Calculated properties

Calculations on Pb₂Cu₃O₂(NO₃)₂(SeO₃)₂ (Cmc2₁) with hybrid DFT (HSE06) yield a calculated Eg^dir of 3.59 eV and a calculated band gap with SOC of 3.39 eV.